Simulation summary

LaNiAsN [P4/nmm, No. 129] / r2SCAN / unit-cell volume 127.6 Å³ / number of atoms in the cell 8 / volume per atom 15.95 Å³
Rb2KRuF6 [Fm-3m, No. 225] / SevenNet-l3i5 (machine-learned potential) / unit-cell volume (Z = 4) 754.1 Å³
WMoAl10 [P312] / PET-OMat-S (machine-learned potential) / unit-cell volume 184.6 Å³ / number of formula units Z 1
Ir3Ni3Ge2Si [P-62m, No. 189] / MACE-MPA-0 (machine-learned potential) / unit-cell volume 116.8 Å³ / number of formula units Z 1
Ca3AsClBr2 [P4/mmm, No. 123] / PBEsol / unit-cell volume 196.0 Å³ / number of atoms in the cell 7
Al4Nb3C6 [R-3m, No. 166] / PBEsol / unit-cell volume (hexagonal axes, 39 atoms) 434.7 Å³ / volume per atom 11.15 Å³
Ni6ZnGa8 [R-3, No. 148] / MACE-MPA-0 (machine-learned potential) / unit-cell volume (hexagonal axes) 639.5 Å³ / number of formula units Z 3
AgCrO4 [C2/m, No. 12] / r2SCAN+rVV10 / unit-cell volume (24 atoms) 327.6 Å³
Mg2VSe4F [Pm, No. 6] / r2SCAN+rVV10 / unit-cell volume 1237 Å³ / number of formula units Z 8
Ta2NbCl7 [C2/m, No. 12] / r2SCAN+rVV10 / unit-cell volume 885.6 Å³ / number of atoms in the cell 40 / volume per atom 22.14 Å³
CdZnSSe [P-4m2] / N12 / unit-cell volume (8 atoms) 188.3 Å³
delafossite CuInO2 / AM05 / unit-cell volume (hexagonal axes, Z = 3) 167.0 Å³
vacancy-ordered double perovskite Rb2SnCl6 / r2SCAN / unit-cell volume 1048 Å³ / number of formula units Z 4 / volume per atom 29.10 Å³
Li2BaSrAs2 [P-3m1, No. 164] / r2SCAN / unit-cell volume 152.5 Å³ / number of atoms in the cell 6
monoclinic FeAsO4 / r2SCAN / unit-cell volume (24 atoms) 301.0 Å³ / volume per atom 12.54 Å³
In5PAs4 [I4/mmm, No. 139] / PBEsol / unit-cell volume 442.6 Å³ / number of formula units Z 2 / volume per atom 22.13 Å³
LaRuSi3 [I4mm, No. 107] / r2SCAN / unit-cell volume 181.1 Å³ / number of formula units Z 2 / volume per atom 18.11 Å³
RbNdTe4 [P4/nbm] / r2SCAN+rVV10 / unit-cell volume (Z = 2) 435.4 Å³
NbICl4 [I4, No. 79] / r2SCAN+rVV10 / unit-cell volume 383.6 Å³ / number of formula units Z 2 / volume per atom 31.97 Å³
orthoenstatite MgSiO3 / r2SCAN / unit-cell volume 831.2 Å³ / number of atoms in the cell 80
Lu2NbVO8 [I-4m2] / HSE06 / unit-cell volume 324.6 Å³ / number of formula units Z 2
Fe6PtNi [Fm-3m] / PBEsol / unit-cell volume 377.8 Å³ / number of formula units Z 4
ordered Mg0.5Cd0.5S [R3m, No. 160] / r2SCAN+rVV10 / unit-cell volume (hexagonal axes, 12 atoms) 284.8 Å³
rock-salt SnTe [Fm-3m] / AM05 / unit-cell volume 250.0 Å³ / number of formula units Z 4